## AlGa4N5 in #82
PET-MAD-S 1.6+D3(BJ) (machine-learned potential) results
unit cell volume: 221.6 Å³
number of atoms in the cell: 20
volume per atom: 11.08 Å³

## Nb3V in #123
WC results
unit cell volume: 66.06 Å³
number of atoms in the cell: 4

## AlBNP in P-6m2
PET-MAD-S 1.6+D3(BJ) (machine-learned potential) results
volume of the conventional unit cell: 59.08 Å³
number of atoms in the cell: 4

## AgGaTe2 in P21/c
DFT (PBEsol) results
unit cell volume: 461.6 Å³
number of formula units Z: 4

## α-Pt3Nb
SOGGA results
volume of the unit cell (Z = 2): 121.5 Å³

## Rb26Si6O25 in #143
r2SCAN meta-GGA results
cell volume (57 atoms): 1235 Å³

## ZrMgAs2 in #166
r2SCAN meta-GGA results
unit cell volume (hexagonal axes, 12 atoms): 250.1 Å³

## RbAuO3 in #15
r2SCAN meta-GGA results
volume of the conventional unit cell: 409.8 Å³
number of atoms in the cell: 20

## Os2ReZr6 in #140
r2SCAN meta-GGA results
volume of the conventional unit cell (36 atoms): 741.6 Å³

## Ir2MgK3O9 in #194
r2SCAN meta-GGA results
cell volume V (Z = 2): 398.1 Å³

## Zn4La3Ba in #229
r2SCAN meta-GGA results
cell volume: 446.1 Å³
number of atoms in the cell: 16

## Pt2RhNi3 in #10
r2SCAN meta-GGA results
volume of the unit cell: 77.70 Å³
number of atoms in the cell: 6

## C3H5NO2 in #2
r2SCAN+D3(BJ) results
unit-cell volume: 182.1 Å³
number of atoms in the cell: 22
volume per atom: 8.276 Å³

## AgPdSr2 in #160
PET-MAD-S 1.6 (machine-learned potential) results
cell volume (hexagonal axes, 12 atoms): 425.1 Å³

## Cd2SrAs2 in #164
PBEsol+D3 results
unit cell volume: 121.2 Å³
number of formula units Z: 1
volume per atom: 24.25 Å³

## ZrMgO3 in #148
r2SCAN meta-GGA results
cell volume V (hexagonal axes, Z = 6): 348.0 Å³

## AgO2 in #227
DFT (PBE) results
cell volume V (Z = 16): 756.5 Å³

## TaCoSi in F-43m
SevenNet-l3i5 (machine-learned potential) results
volume of the conventional unit cell (12 atoms): 181.2 Å³

## Ga6In7AuAg14O28 in #2
r2SCANh results
unit-cell volume (56 atoms): 753.8 Å³

## IrZrSc2 in #63
r2SCAN meta-GGA results
volume of the conventional unit cell: 339.8 Å³
number of atoms in the cell: 16
volume per atom: 21.24 Å³

## TiGeO4 in #88
r2SCAN meta-GGA results
conventional cell volume: 227.3 Å³
number of formula units Z: 4
volume per atom: 9.470 Å³

## Tl2CrFCl3 in Immm
r2SCAN meta-GGA results
cell volume (14 atoms): 344.9 Å³
volume per atom: 24.64 Å³

## TiLi2RbCsSe4 in #3
PET-OMAD-S+D3(BJ) (machine-learned potential) results
cell volume V (Z = 1): 236.8 Å³

## Bi2Sn6AuNi in #3
DFT-LDA results
conventional cell volume: 241.9 Å³
number of atoms in the cell: 10
volume per atom: 24.19 Å³